Simulation summary

With r2SCAN+rVV10, we obtain for YHSe (P-6m2) a magnetic moment of 0.00 μB/formula unit.
Calculations on Re5Si3 (I4/mcm) with r²SCAN yield a magnetic moment per formula unit of 0.00 μB.
Calculations on Mn2ZrB2 (I4/mmm) with HISS (remark: another spin order may be lower) yield a total magnetic moment per formula unit of 6.88 μB.
Calculations on TaW3O9F3 (R32) with r²SCAN (remark: the magnetic order is undecided) yield a total spin moment of 0.00 μB per formula unit.
Calculations on FeRe3 (P6_3/mmc) with r²SCAN (remark: doubtful) yield a total magnetic moment per formula unit of 1.74 μB.
With r²SCAN, we obtain for ZrCaSb (P4/nmm) a magnetic moment per formula unit of 0.00 μB.
With r2SCAN+rVV10, we obtain for Ca4TeS3 (P2_1/m) a net moment of 0.00 μB/formula unit.
Calculations on MnCs3F7 (P4/mbm) with r²SCAN (remark: the magnetic order is undecided) yield a total spin moment of 3.00 μB/formula unit.
With r2SCAN+rVV10, we obtain for SmSI-type hafnium nitride chloride a total spin moment of 0.00 μB/formula unit.
Calculations on AgReCa2H6 (Fm-3m) with r²SCAN yield a total spin moment of 0.00 μB per formula unit.
With r²SCAN, we obtain for NdPtSb (F-43m) (remark: 4f moments left out) a magnetic moment of 0.00 μB per formula unit.
With PBE0, we obtain for HgLuNaF6 (P-3) a magnetic moment per formula unit of 0.00 μB.
With r²SCAN, we obtain for CuZr4Sc3Si5AsS5 (Cmcm) a magnetic moment of 0.00 μB/formula unit.
With r²SCAN, we obtain for copper metavanadate (Cmmm) (remark: the magnetic order is undecided) a net moment per formula unit of 1.00 μB.
With r²SCAN, we obtain for Lu2O2Te (I4/mmm) a total magnetic moment per formula unit of 0.00 μB.
Calculations on ZnCu23As7PoS32 (Cm) with HSE yield a magnetic moment per formula unit of 0.00 μB.
Calculations on plutonium dodecaboride (Fm-3m) with r²SCAN (remark: other calculations of this phase find no net moment) yield a net moment per formula unit of 4.38 μB.
With HSE, we obtain for BaEu3O4 (Pm-3m) (remark: another spin order may be lower) a magnetic moment per formula unit of 21.00 μB.
With GGA-PBEsol, we obtain for PdPtCoFe9 (Pm) (remark: another spin order may be lower) a magnetic moment of 26.45 μB per formula unit.
With PBEsol+U, we obtain for Eu2Cu2SiGe (P-6m2) (remark: another spin order may be lower) a total moment μ_tot of 14.18 μB per formula unit.
Calculations on CoSi26C27 (F-43m) with r²SCAN yield a magnetic moment per formula unit of 1.00 μB.
Calculations on Re2NiBa4O12 (R3m) with r²SCAN yield a total spin moment of 1.99 μB per formula unit.
With r²SCAN, we obtain for Cs3Rh2Se4 (C2/c) a net magnetic moment of 0.00 μB per formula unit.
Calculations on HfTe4 (P4/mcc) with r2SCAN+rVV10 yield a total magnetic moment per formula unit of 0.00 μB.